Calculated properties

r2SCAN+rVV10 run on LiHg2GaS4 [I-4] finished: magnetic moment = 0.00 μB per formula unit
PBE run on Be2NF [#46] finished: net moment per formula unit = 0.00 μB
r2SCAN run on Ba2Co5Ge4 [#12] finished: total spin moment per formula unit = 0.00 μB
PBEsol run on ScV3O6 [#146] (remark: other calculations of this phase find no net moment) finished: net magnetic moment = 6.0 μB/formula unit
r2SCAN run on HfNb11In2Sb2 [#42] finished: total spin moment = 0.00 μB per formula unit
r2SCAN run on Yb5Si3 [P63/mcm] finished: total magnetic moment per formula unit = 1.40 μB
r2SCAN+U run on Ga-1212 Sr2EuCu2GaO7 finished: net moment = 6.00 μB/formula unit
r2SCAN+rVV10 run on CoTeBr [#156] finished: total spin moment = 0.00 μB/formula unit
r2SCAN run on LaY [#59] finished: total magnetic moment = 0.00 μB/formula unit
LDA run on FeC2N2SeS [#8] (remark: not the ground state) finished: total spin moment per formula unit = 4.00 μB
TPSS run on MoV3O8 [#12] (remark: another spin order may be lower) finished: total spin moment = 4.89 μB per formula unit
PBE+U run on AgV2F7 [#15] (remark: another spin order may be lower) finished: net magnetic moment = 4.0 μB/formula unit
r2SCANh run on CaC2-type BaC2 finished: magnetic moment = 0.00 μB per formula unit
PBEsol run on Pd6Mn5Fe [#12] (remark: not the ground state; doubtful: the run may have ended in a false, metastable or unconverged electronic or spin state) finished: total magnetic moment per formula unit = 24.16 μB
r2SCAN run on PuNbO4 [#15] finished: magnetic moment = 0.00 μB per formula unit
r2SCAN+rVV10 run on SrPdBi [#216] finished: magnetic moment per formula unit = 0.00 μB